First-principles data

CsNaMg$_{2}$AsP (#44); DFT (LDA); conventional cell volume 631.8 Å³; number of formula units Z 4; volume per atom 26.32 Å³
TlAgF$_{6}$ (#2); DFT (r2SCAN); unit cell volume 104.4 Å³; number of atoms in the cell 8
LaSn$_{2}$ (#63); DFT (r2SCAN); cell volume V (12 atoms) 363.4 Å³
ordered Mg$_{0.25}$Cd$_{0.75}$Cu$_{2}$ (#115); DFT (r2SCAN); volume of the conventional unit cell 171.5 Å³; number of atoms in the cell 12; volume per atom 14.29 Å³